Computed values

r2SCAN gives a single silicon impurity atom in AlTi4N3 MAX phase (remark: it replaces Al) a solution energy referenced to the solute chemical potential at saturation of 0.26 eV and a volume change of the host lattice of -3.0 Å³ per solute atom.
r2SCAN gives a dilute Rh solute in Hf2PdSb3 (P-4m2) (remark: it replaces Pd) a solution energy referenced to the solute chemical potential at saturation of 1.03 eV and a volume change of the host lattice of -1.9 Å³ per solute atom.
r2SCAN predicts that a single gallium impurity atom in Co2Si-type dinickel germanide (remark: it replaces Ge) has a solution energy referenced to the solute chemical potential at saturation of -0.07 eV and a volume change of the host lattice of -0.5 Å³ per solute atom.
r2SCAN gives a single aluminum impurity atom in CrB-type vanadium monoboride (Cmcm, no. 63) (remark: it replaces V) a solution energy referenced to the solute chemical potential at saturation of 0.88 eV and a volume change of the host lattice of 0.9 Å³ per solute atom.
r2SCAN predicts that a single tantalum impurity atom in Zr3GaC2 (P6_3/mmc, no. 194) (remark: it replaces Zr) has a solution energy referenced to the solute chemical potential at saturation of -0.13 eV and a volume change of the host lattice of -5.7 Å³ per solute atom.
r2SCAN gives a single tellurium impurity atom in DyRu2Si2 (I4/mmm, no. 139) (remark: it replaces Si) a solution energy referenced to the solute chemical potential at saturation of 1.38 eV and a volume change of the host lattice of 8.6 Å³ per solute atom.
r2SCAN gives a single barium impurity atom in B2 HfRh (remark: it replaces Hf) a solution energy referenced to the solute chemical potential at saturation of 2.08 eV and a volume change of the host lattice of 16.5 Å³ per solute atom.
r2SCAN gives a single tin impurity atom in YNi4As2 (P4_2/mnm, no. 136) (remark: it replaces As) a solution energy referenced to the solute chemical potential at saturation of 1.09 eV and a volume change of the host lattice of 8.2 Å³ per solute atom.
r2SCAN gives a single scandium impurity atom in Cr3Si-type Mo3Al (remark: it replaces Mo) a solution energy referenced to the solute chemical potential at saturation of 0.71 eV, a volume change of the host lattice of 4.5 Å³ per solute atom and a maximum binding energy between the solute and a neighbouring vacancy of 0.98 eV.
r2SCAN predicts that a dilute Au solute in Sc2Co21B6 (Fm-3m) (remark: it replaces Sc) has a solution energy referenced to the solute chemical potential at saturation of 1.06 eV, a volume change of the host lattice of 0.7 Å³ per solute atom and a solute magnetic moment of 0.2 Bohr magnetons.
r2SCAN predicts that a single magnesium impurity atom in FeNi3 (I4/mmm, no. 139) (remark: it replaces Fe) has a solution energy referenced to the solute chemical potential at saturation of 0.78 eV and a volume change of the host lattice of 3.5 Å³ per solute atom.